DFT results

r²SCAN with HSE06 band edges predicts that a beryllium-for-boron substitution (Be_B) in Ga7BN8 (space group Cm, #8) (in the growth that favours it most) has a defect formation energy of the 0 charge state for EF at the valence band edge of 0.48 eV and a defect formation energy of the -1 charge state for EF at the valence band edge of 0.63 eV.
r²SCAN+rVV10 gives Ba3V2Se8 (space group R-3m, #166) an ab-plane effective electron mass of 2.5 mₑ and a me* along c of 2.5 mₑ.
hybrid DFT (HSE06) predicts that CdCN2 (space group R-3m, #166) (+2.4% shear strain between [11-20] and [1-100]) has a lowest zone-centre optic mode frequency (negative when imaginary) of 170.2 cm-1.
DFT-PBEsol gives InGa2PAs2 (space group I-4m2) a bulk elastic modulus of 68 GPa.
DFT-PBEsol gives Hg2Ge2N3As (space group C2) (remark: without LO-TO splitting) a top zone-centre optical mode of 711 cm-1.
hybrid DFT (HSE06) predicts that RbSbF6 (space group R-3, #148) has a computed minimum direct band gap of 8.091 eV.
rSCAN predicts that Sn3Ge3C2 (space group R3m) has an average DOS within approximately ±0.2 eV of the Fermi level of 0.308 states/eV per atom.
DFT (r2SCAN) predicts that Pd4Pt4Ag (space group I4/mmm, #139) has an electric field gradient Vzz at Pd of 3.06 ×10²¹ V/m², an asymmetry parameter of the electric field gradient at Pd of 0.67, a size of the Pd NMR quadrupolar coupling CQ of 48.8 MHz, a Pd NQR frequency ν_NQR (highest line) of 13.6 MHz and an asymmetry parameter of the electric field gradient at Ag of 0.00.
r²SCAN+U predicts that BaZnNiF7 (space group P21/c, #14) has a 5p orbital population per Ba atom (occupied states) of 6.0, a normalized first moment of the occupied Ba 5p projected density of states about the VBM of -9.33 eV, a 3d orbital population per Zn atom (occupied states) of 9.9, a normalized first moment of the occupied Zn 3d projected density of states about the VBM of -3.01 eV, a 3d orbital population per Ni atom (occupied states) of 7.9 and a normalized first moment of the occupied Ni 3d projected density of states about the VBM of -3.30 eV.
hybrid DFT (HSE06) predicts that Co2PdPtNi8 (space group C2/m) (remark: doubtful: the cells may be in different spin or electronic states, so their differences needn't come from the stated change) has an average DOS within approximately ±0.4 eV of the Fermi level of 0.264 states/eV per atom, a spin polarisation near the Fermi level of -24.41 %, a maximum atom-resolved spin moment of 2.309 μ_B and an enthalpy of mixing ΔH_mix from the Cmmm end members CoPdNi4 and CoPtNi4 of -28.77 meV/atom.
hybrid DFT (HSE06) predicts that SrMnO(BO3) (space group Pnma) has a computed minimum vertical gap between the valence and conduction bands of 3.57 eV.
r²SCAN+rVV10 gives a neutral Rb vacancy in Rb2MnS2 (space group Ibam) (Rb-rich) a defect formation energy (no ionic relaxation) of 3.12 eV.